First-principles data

Crystal	Space group	Case	Theory	Remark	Result
tetragonal ordered Ti2NbGa0.5Al0.5H (001) surface	No. 139	-	DFT (PBEsol)	-	specific surface energy 2.1 J m⁻²
monoclinic Hg2As3Br	No. 15	O_Br	r2SCAN+rVV10 with HSE06 band edges	-	0–0 transition energy for hole capture starting from charge state -1 0.79 eV; lattice reorganization energy λ (h⁺ capture, initial q = -1) 0.27 eV; mean energy of the phonons coupled to hole capture by a centre of charge -1 11 meV; lower limit of the Huang-Rhys parameter for hole capture at q = -1 25.9; classical hole capture barrier (q = -1) 0.24 eV; emission maximum assuming radiative hole capture by a center of charge -1 0.51 eV
L21 YPd2In	-	-	r2SCAN meta-GGA	-	R(450 nm) 20 %; R(550 nm) 48 %; R(633 nm) 69 %; R(650 nm) 72 %
tetragonal Sr2Ir3ZnSn4	No. 115	-	r2SCAN meta-GGA	-	volume per atom 23 Å³ per atom
Zr6CO2N3	C2/m	-	r2SCAN meta-GGA	-	d_NN(Zr–N) 2.23 angstrom; d_NN(Zr–C) 2.28 angstrom; d_NN(Zr–O) 2.36 angstrom
film of bcc Cr(100) on tetragonal Ag2BaGeS4(001)	-	-	r2SCAN+rVV10	this method failed a lab check: work of separation	interface separation energy 1.98 J m⁻²
I4/m XeIF7(112) on Pn-3m Cu2O(110)	-	-	r2SCAN+rVV10	-	shortest interatomic distance across the interface 1.88 angstrom
tetragonal EuPt2Si2	No. 129	-	r2SCAN meta-GGA	-	net spin moment 0.0 μB/atom
monoclinic Na2TeO3 (100) surface	No. 14	O termination above Na2TeO, from the bulk band edges	r2SCAN meta-GGA	-	surface electron affinity (EA) 1.2 eV
monoclinic PdPt2In2	No. 15	-	r2SCAN meta-GGA	-	size of the In NMR quadrupolar coupling C_Q 90.2 MHz; highest-frequency In NQR line 14.0 MHz
trigonal InGeO3	No. 162	-	r2SCAN meta-GGA	-	electron density-of-states effective mass 0.26 m_e; conduction band effective density of states N_c at 300 K 3.4e+18 per cm³; energy separation to the next conduction band 3.86 eV; m_h* 0.91 m_e; m*_DOS,h 1.8 m_e; effective density of states for holes at T = 300 K 6.1e+19 per cm³
rhombohedral CsK4CuSb2	No. 166	-	r2SCAN+rVV10	-	zz component of the Cs electric-field-gradient tensor in its principal axis system 0.032 ×10²¹ V/m²; η of the EFG at Cs 0.00; size of the Cs NMR quadrupolar coupling C_Q 0.0027 MHz; highest-frequency Cs NQR line 0.0006 MHz; zz component of the Cu electric-field-gradient tensor in its principal axis system -8.01 ×10²¹ V/m²; η of the EFG at Cu 0.00
tetragonal Mg30CrTiO32	No. 123	-	r2SCAN+U	-	m_e* in the ab plane 18 m_e
Hf3TiSn2	Fmm2	-	DFT (PBEsol)	-	bulk elastic modulus 119 GPa
orthorhombic Ti3Fe4Ge4	No. 71	-	r2SCAN meta-GGA	-	ρλ product along the least favorable axis 32.1 ×10⁻¹⁶ Ω m²
orthorhombic La5Ru2Ag2	No. 64	-	r2SCAN meta-GGA	-	density of states at the Fermi energy 0.57 per eV per atom